First-principles data

Calculations on tetragonal intermetallic ScRh$_{2}$Cu in P4/mmm with r²SCAN yield a λ$_{dip}$ (reflectance) of 660 nm and a reflectance at the dip of 51 %. Calculations on La2NiCoO6 in R-3 with r2SCAN+U yield a shortest Co–O distance of 1.90 Å, a shortest Ni–O distance of 2.01 Å and a shortest La–O distance of 2.43 Å. Calculations on a (110) slab of monoclinic Ag$_{2}$CdSnSe$_{2}$S$_{2}$ in Pm with r2SCAN+rVV10 yield a surface formation energy of 0.46 J/m2. Calculations on Rb2PtRh2S4 in Fmmm with HSE yield a magnitude of the largest Rh magnetic moment within atomic spheres of 0.71 μ_B. With r2SCAN+rVV10 with HSE06 band edges, we obtain for a Sr interstitial (Sr$_{i}$) in monoclinic Sr$_{6}$SeS$_{5}$ in C2/m (remark: further charges may be stable) a N$_{unpaired}$ (q = +2) of 0.00 and a N$_{unpaired}$ (q = +1) of 1. Calculations on the (001) surface of Sc3AgN in I4/mcm (ending in Sc2N over ScAg and, on the other side, ending in ScAg over Sc2N) with r²SCAN yield a surface energy averaged over both terminations of 1.42 J/m2 and an average of the principal surface stresses (mean of both faces, tension positive) of 0.9 N/m. Calculations on tetragonal La$_{2}$YP$_{3}$ (lanthanum yttrium phosphide) in I4/mmm with r2SCAN+rVV10 yield a shortest Y–P distance of 2.88 Å and a shortest La–P distance of 2.93 Å. Calculations on alpha-B in R-3m (at 600 K) with r²SCAN yield a third-order force as a percentage of the second-order force for classical thermal displacements of 17, a % of heat-carrying phonon scattering from 4ph processes of 4 and a 100 × κ$_{C}$/(κ$_{P}$ + κ$_{C}$) of 2.